Simulation summary

Ti$_2$V$_2$O$_7$ (C2/m) | r2SCAN+U | average net Bader charge per Ti atom: 2.33 e | average net Bader charge per V atom: 1.99 e | average net Bader charge per O atom: -1.23 e
ordered ZrTe$_{0.5}$Se$_{0.5}$ (P4mm) | r2SCAN | average net Bader charge per Zr atom: 1.16 e | average net Bader charge per Te atom: -1.06 e | average net Bader charge per Se atom: -1.26 e
Rb$_2$TlTaSe$_4$ (I$\bar{4}$2m) | r2SCAN+rVV10 | average net Bader charge per Rb atom: 0.81 e | average net Bader charge per Tl atom: 0.52 e | average net Bader charge per Ta atom: 1.82 e | average net Bader charge per Se atom: -0.99 e
ZnTa$_2$(P$_2$O$_7$)$_3$ (P2$_1$/c) | r2SCAN | average net Bader charge per Zn atom: 1.52 e | average net Bader charge per Ta atom: 3.18 e | average net Bader charge per P atom: 3.91 e | average net Bader charge per O atom: -1.49 e
Y4Sb2AsS (P2/m) | r2SCAN+rVV10 | average net Bader charge per Y atom: 1.76 e | average net Bader charge per Sb atom: -1.76 e | average net Bader charge per As atom: -1.92 e | average net Bader charge per S atom: -1.59 e
ZnGaF$_6$ (R$\bar{3}$) | r2SCAN | average net Bader charge per Zn atom: 1.76 e | average net Bader charge per Ga atom: 2.23 e | average net Bader charge per F atom: -0.66 e
ordered Sr$_{0.5}$Ca$_{0.5}$B$_6$ (P4/mmm) | r2SCAN | average net Bader charge per Sr atom: 1.55 e | average net Bader charge per Ca atom: 1.58 e | average net Bader charge per B atom: -0.26 e
LiRhPdIn (F$\bar{4}$3m) | r2SCAN | average net Bader charge per Li atom: 0.85 e | average net Bader charge per Rh atom: -0.73 e | average net Bader charge per Pd atom: -0.68 e | average net Bader charge per In atom: 0.56 e
C$_6$H$_6$CdCl$_2$N$_4$ (P2$_1$/c) | r2SCAN+rVV10 | average net Bader charge per Cd atom: 1.25 e | average net Bader charge per C atom: 0.65 e | average net Bader charge per N atom: -1.31 e | average net Bader charge per H atom: 0.25 e | average net Bader charge per Cl atom: -0.69 e
Na$_2$HgS$_2$ (Pbca) | r2SCAN | average net Bader charge per Na atom: 0.86 e | average net Bader charge per Hg atom: 0.40 e | average net Bader charge per S atom: -1.06 e
CuP4S3Br (P-1) | r2SCAN+rVV10 | average net Bader charge per Cu atom: 0.47 e | average net Bader charge per P atom: 0.49 e | average net Bader charge per S atom: -0.62 e | average net Bader charge per Br atom: -0.55 e
Sr2Pd4InSn3 (P-4m2) | r2SCAN | average net Bader charge per Sr atom: 1.43 e | average net Bader charge per Pd atom: -0.90 e | average net Bader charge per In atom: 0.29 e | average net Bader charge per Sn atom: 0.14 e